First-principles data

- monoclinic C20H14N2O2 (P2_1/c, #14): r2SCAN+rVV10 average Bader charge of C 0.15 e, average Bader charge of H 0.14 e, average Bader charge of O -1.20 e, average Bader charge of N -1.30 e
- C15H9NO3 (P-1): r2SCAN + SOC magnitude of the valence-band spin splitting 0.00 meV, valence-band spin-splitting constant 0.00 eV Å, SOC-induced conduction-band spin splitting 0.00 meV, spin-splitting coefficient αCB 0.00 eV Å
- cubic KBa4B3N6 (Im-3m, #229): r2SCAN shifted to the HSE06 gap lowest photon energy with direct absorption coefficient α_dir ≥ 10 μm⁻¹ 4.03 eV, α_dir(589 nm) 0.00 per μm, ideal solar cell efficiency for a 0.5 μm thick absorber with direct absorption only 0.5 %
- monoclinic Yb2Ti(BO3)2 (C2/m, #12): r2SCAN+U maximum local spin magnetic moment μ_spin within a sphere 1.28 μ_B
- orthorhombic CsCoAmS3 (Cmcm, #63): r2SCAN+rVV10 atomic volume 26.6 A^3/atom
- catamarcaite (Cu6GeWS8): r2SCAN frequency of the highest phonon mode 441 1/cm, average phonon frequency 213 1/cm, Debye characteristic temperature from the first moment of the phonon spectrum 408 K, largest gap in the vibrational density of states (VDOS) 54 1/cm, zero-point vibrational energy 39.6 meV atom⁻¹, constant-volume specific heat capacity at 298 K 0.402 kJ/(kg K)
- triclinic Li2Mg5Ga4Te12 (P1, #1): HSE06 computed E_gap 2.33 eV
- monoclinic ScSnSbS5 (C2/m, #12): r2SCAN+rVV10 density ρ 3.94 g/cm^3, decomposition energy ΔEd (compound minus competing phases) 44 meV atom⁻¹, cohesive energy of the solid 4.18 eV per atom
- BaCoP2O7 (P-1): r2SCAN+U r.m.s. amplitude of vibration of barium parallel to the a axis at 298 K 0.100 Å, rms vibrational amplitude of Ba in the b direction at 298 K 0.099 Å, rms displacement of Ba along c at 298 K 0.088 Å, r.m.s. amplitude of vibration of cobalt parallel to the a axis at 298 K 0.081 Å, rms vibrational amplitude of Co in the b direction at 298 K 0.114 Å, rms displacement of Co along c at 298 K 0.086 Å
- orthorhombic BaGa4Te7 (Pmn2_1, #31): r2SCAN B0 18 GPa
- Ca2Sb2O7 (Imma), electrons: HSE06 + SOC S (300 K, doping 1e+18 cm⁻³) -355 uV/K, S (300 K, doping 1e+19 cm⁻³) -170 uV/K, S (300 K, doping 1e+20 cm⁻³) -48 uV/K
- LaCoRhAs2 (P4/nmm): r2SCAN ratio of absorption cross-section to particle volume for a small sphere suspended in water at wavelengths of 400 to 700 nm 15 μm²/μm³, ratio of absorption cross-section to particle volume for a small sphere suspended in water at wavelengths of 700 to 1350 nm 5.3 μm²/μm³
- hexagonal Ba2Zn2SnSi (P-6m2, #187): r2SCAN computed band gap with SOC 0.00 eV
- monoclinic LaIn3Bi2 (C2/c, #15): r2SCAN+rVV10 lightness (L*) 86, a* value 1, b* value 3, CIELAB chroma C* 3
- tetragonal Be2SnGeP4 (I-4, #82), tin vacancy: r2SCAN with HSE06 band edges zero-phonon line energy E_ZPL for capture of an electron by the defect with charge +1 1.14 eV, lattice relaxation energy for electron capture by the +1 charge state 0.41 eV, free-to-bound emission peak (radiative electron capture, initial q = +1) 0.73 eV, free-to-bound emission linewidth at 300 K (electron capture in charge state +1) 0.36 eV
- uraninite (UO2): revPBE+D3 enthalpy of formation -3.10 eV per atom; vs experiment: formation enthalpy -1085 kJ/mol (uraninite, 298.15 K, combustion calorimetry)
- monoclinic Ag2CdSiTeSe3 (Cm, #8): r2SCAN+rVV10 computed lowest direct energy gap with spin–orbit effects 0.68 eV
- rhombohedral Rb2Zr3OF12 (R-3m, #166): HSE06 computed smallest direct gap 7.55 eV, computed band gap with SOC 7.54 eV
- hexagonal KSr(CO3)F (P-6m2, #187): r2SCAN energy separation between the two highest valence bands 1.24 eV
- AuCu4 (I4/mmm), (110) surface, 7.7 Å film: r2SCAN WF 4.78 eV
- tetragonal Sc2MnCuC (P4/mmm, #123): r2SCAN maximum local spin magnetic moment μ_spin within a sphere 2.82 μ_B
- Tb (0001) on top of PbSe (100): r2SCAN+rVV10 minimum distance across the interface d_min 2.85 Å, dipole-induced potential shift at the interface -1.01 eV
- hexagonal Ta8N9 (P6_3/mcm, #193): r2SCAN net magnetic moment μ 0.00 Bohr magnetons per atom
- tetragonal Ca2CuFeO3S (P4/nmm, #129), (1 0 0) face, terminated by Ca2CuFeO3S over Ca2CuFeO3S: r2SCAN filled surface-state position with respect to the VB maximum 0.40 eV, unoccupied surface-state depth (Ec − Ess) 0.18 eV, half the trace of the surface stress tensor (tensile positive) 0.9 N/m